Computed values

Po3Bi2, nanosheet, bilayer, one layer rotated by 180°, Po over deeper-lying Po | r²SCAN+D3(BJ) | interlayer binding energy of the bilayer 0.379 J m-2
ordered GeSe0.5Te0.5, nanosheet, untwisted bilayer, Se over deeper-lying Ge | rev-vdW-DF2 | interlayer binding energy of the bilayer 0.419 J m-2